crystal	space group	functional	magnetic moment [μB per formula unit]
Cs₅At₄Cl	P4/mmm, #123	r²SCAN+rVV10	0.00